{"formula": "ZrNb14W", "sg": "Cmmm", "xc": "DFT-r2SCAN", "unscreened plasma energy of free electrons [eV]": 6.79, "least unscreened plasma energy over polarisations [eV]": 6.15, "lowest plasmon [eV]": 10.50, "plasmonic quality −ε1/ε2 at 633 nm": 0.17, "sunlight absorbed by an opaque piece [%]": 30, "daylight through a 10 nm film [%]": 23}
{"formula": "Au4 Ga3 Si1 Sr2", "sg": "P-4m2", "xc": "DFT-r2SCAN", "unscreened plasma energy of free electrons [eV]": 4.87, "least unscreened plasma energy over polarisations [eV]": 2.34, "lowest plasmon [eV]": 12.01, "plasmonic quality −ε1/ε2 at 633 nm": 0.64, "sunlight absorbed by an opaque piece [%]": 31, "daylight through a 10 nm film [%]": 27}
{"formula": "Y3Ni4Ge2Si2", "sg": "Immm", "xc": "DFT-r2SCAN", "unscreened plasma energy of free electrons [eV]": 2.84, "least unscreened plasma energy over polarisations [eV]": 2.22, "lowest plasmon [eV]": 16.47, "sunlight absorbed by an opaque piece [%]": 52, "daylight through a 10 nm film [%]": 27, "width of hyperbolic range [eV]": 0.00}
{"formula": "Hf1 Pt4 Zn2 Zr1", "sg": "P4/mmm", "xc": "DFT-r2SCAN", "unscreened plasma energy of free electrons [eV]": 1.96, "lowest plasmon [eV]": 13.57, "sunlight absorbed by an opaque piece [%]": 44, "daylight through a 10 nm film [%]": 17, "width of hyperbolic range [eV]": 0.00, "mean interband ε2 from 800 to 2500 nm": 36}
{"formula": "Ce1 O4 Rb5", "sg": "Cmmm", "xc": "r2SCAN+rVV10", "unscreened plasma energy of free electrons [eV]": 1.18, "least unscreened plasma energy over polarisations [eV]": 0.29, "lowest plasmon [eV]": 1.11, "interband onset [eV]": 2.92, "width of clear window above plasmon [eV]": 1.81, "sunlight absorbed by an opaque piece [%]": 83}
{"formula": "Ba2Pt6GeAs", "sg": "R-3m", "xc": "DFT-r2SCAN", "unscreened plasma energy of free electrons [eV]": 3.41, "least unscreened plasma energy over polarisations [eV]": 2.17, "lowest plasmon [eV]": 11.64, "sunlight absorbed by an opaque piece [%]": 47, "daylight through a 10 nm film [%]": 29, "width of hyperbolic range [eV]": 0.00}
{"formula": "Ag1 Ca1 Si1", "sg": "P-6m2", "xc": "DFT-r2SCAN", "unscreened plasma energy of free electrons [eV]": 3.28, "least unscreened plasma energy over polarisations [eV]": 0.61, "lowest plasmon [eV]": 12.96, "plasmonic quality −ε1/ε2 at 633 nm": 0.04, "sunlight absorbed by an opaque piece [%]": 51}
{"formula": "Ca2PdGe3", "sg": "P6/mmm", "xc": "DFT-r2SCAN", "unscreened plasma energy of free electrons [eV]": 3.37, "least unscreened plasma energy over polarisations [eV]": 2.98, "lowest plasmon [eV]": 1.34, "width of clear window above plasmon [eV]": 0.00, "sunlight absorbed by an opaque piece [%]": 54, "daylight through a 10 nm film [%]": 26}
{"formula": "Mg1 Pt1 Ru1 Sc1", "sg": "F-43m", "xc": "DFT-r2SCAN", "unscreened plasma energy of free electrons [eV]": 6.23, "lowest plasmon [eV]": 11.84, "plasmonic quality −ε1/ε2 at 633 nm": 0.33, "sunlight absorbed by an opaque piece [%]": 39, "daylight through a 10 nm film [%]": 35, "mean interband ε2 from 800 to 2500 nm": 20}
{"formula": "Ca1 Te3 Y2", "sg": "Immm", "xc": "r2SCAN+rVV10", "unscreened plasma energy of free electrons [eV]": 4.42, "least unscreened plasma energy over polarisations [eV]": 3.70, "lowest plasmon [eV]": 1.81, "width of clear window above plasmon [eV]": 0.00, "sunlight absorbed by an opaque piece [%]": 54, "daylight through a 10 nm film [%]": 82}
{"formula": "Ga2 In2 Mg5 Pd1", "sg": "P4/mbm", "xc": "DFT-r2SCAN", "unscreened plasma energy of free electrons [eV]": 5.02, "least unscreened plasma energy over polarisations [eV]": 4.39, "lowest plasmon [eV]": 11.60, "plasmonic quality −ε1/ε2 at 633 nm": 1.4, "sunlight absorbed by an opaque piece [%]": 19, "daylight through a 10 nm film [%]": 20}
{"formula": "Al2 Ti1 V1", "sg": "I4/mmm", "xc": "DFT-r2SCAN", "unscreened plasma energy of free electrons [eV]": 3.78, "lowest plasmon [eV]": 17.08, "sunlight absorbed by an opaque piece [%]": 45, "daylight through a 10 nm film [%]": 21, "width of hyperbolic range [eV]": 0.00, "mean interband ε2 from 800 to 2500 nm": 28}
{"formula": "La2 Pd4 Rh1 Sb3", "sg": "P-4m2", "xc": "DFT-r2SCAN", "unscreened plasma energy of free electrons [eV]": 3.36, "least unscreened plasma energy over polarisations [eV]": 1.95, "lowest plasmon [eV]": 12.88, "plasmonic quality −ε1/ε2 at 633 nm": 0.09, "sunlight absorbed by an opaque piece [%]": 46, "daylight through a 10 nm film [%]": 36}
{"formula": "Y4Pd3Si", "sg": "Pmm2", "xc": "DFT-r2SCAN", "unscreened plasma energy of free electrons [eV]": 3.19, "least unscreened plasma energy over polarisations [eV]": 1.86, "lowest plasmon [eV]": 12.82, "plasmonic quality −ε1/ε2 at 633 nm": 0.18, "sunlight absorbed by an opaque piece [%]": 44, "daylight through a 10 nm film [%]": 32}
{"formula": "Au4 Ba3 Ga2", "sg": "C2/m", "xc": "DFT-r2SCAN", "unscreened plasma energy of free electrons [eV]": 3.50, "least unscreened plasma energy over polarisations [eV]": 3.01, "lowest plasmon [eV]": 7.31, "plasmonic quality −ε1/ε2 at 633 nm": 0.78, "sunlight absorbed by an opaque piece [%]": 40, "daylight through a 10 nm film [%]": 45}
{"formula": "Al1 B4 Ta1", "sg": "P6/mmm", "xc": "DFT-r2SCAN", "unscreened plasma energy of free electrons [eV]": 4.88, "least unscreened plasma energy over polarisations [eV]": 4.29, "sunlight absorbed by an opaque piece [%]": 46, "daylight through a 10 nm film [%]": 20, "width of hyperbolic range [eV]": 0.00, "mean interband ε2 from 800 to 2500 nm": 21}
{"formula": "Ca5 Pt2 Sb1", "sg": "I4/mcm", "xc": "DFT-r2SCAN", "unscreened plasma energy of free electrons [eV]": 2.25, "least unscreened plasma energy over polarisations [eV]": 1.75, "lowest plasmon [eV]": 11.09, "sunlight absorbed by an opaque piece [%]": 56, "daylight through a 10 nm film [%]": 45, "width of hyperbolic range [eV]": 0.00}
{"formula": "Cr1 Mn1 Ru1", "sg": "Imma", "xc": "DFT-r2SCAN", "unscreened plasma energy of free electrons [eV]": 3.96, "least unscreened plasma energy over polarisations [eV]": 3.32, "lowest plasmon [eV]": 10.74, "plasmonic quality −ε1/ε2 at 633 nm": 0.14, "sunlight absorbed by an opaque piece [%]": 33, "daylight through a 10 nm film [%]": 11}
{"formula": "Ir6 Ti5 Zn1", "sg": "Immm", "xc": "DFT-r2SCAN", "unscreened plasma energy of free electrons [eV]": 4.22, "least unscreened plasma energy over polarisations [eV]": 2.78, "lowest plasmon [eV]": 13.48, "sunlight absorbed by an opaque piece [%]": 43, "daylight through a 10 nm film [%]": 15, "width of hyperbolic range [eV]": 0.00}
{"formula": "Ir3 P2 Y1", "sg": "C2/m", "xc": "DFT-r2SCAN", "unscreened plasma energy of free electrons [eV]": 2.25, "least unscreened plasma energy over polarisations [eV]": 1.35, "lowest plasmon [eV]": 21.07, "sunlight absorbed by an opaque piece [%]": 52, "daylight through a 10 nm film [%]": 22, "width of hyperbolic range [eV]": 0.00}
{"formula": "Zr3NiPdAuZn3", "sg": "P-6", "xc": "DFT-r2SCAN", "unscreened plasma energy of free electrons [eV]": 3.11, "least unscreened plasma energy over polarisations [eV]": 2.14, "lowest plasmon [eV]": 13.66, "plasmonic quality −ε1/ε2 at 633 nm": 0.03, "sunlight absorbed by an opaque piece [%]": 42, "daylight through a 10 nm film [%]": 18}
{"formula": "full-Heusler Co2CrIn", "xc": "DFT-r2SCAN", "unscreened plasma energy of free electrons [eV]": 2.82, "lowest plasmon [eV]": 14.05, "sunlight absorbed by an opaque piece [%]": 47, "daylight through a 10 nm film [%]": 23, "mean interband ε2 from 800 to 2500 nm": 30}
{"formula": "B3 Cr5", "sg": "I4/mcm", "xc": "DFT-r2SCAN", "unscreened plasma energy of free electrons [eV]": 4.58, "sunlight absorbed by an opaque piece [%]": 37, "daylight through a 10 nm film [%]": 22, "mean interband ε2 from 800 to 2500 nm": 47}
{"formula": "Pb3 S1 Zr5", "sg": "P63/mcm", "xc": "DFT-r2SCAN", "unscreened plasma energy of free electrons [eV]": 2.50, "least unscreened plasma energy over polarisations [eV]": 2.01, "lowest plasmon [eV]": 16.30, "sunlight absorbed by an opaque piece [%]": 49, "daylight through a 10 nm film [%]": 27, "width of hyperbolic range [eV]": 0.00}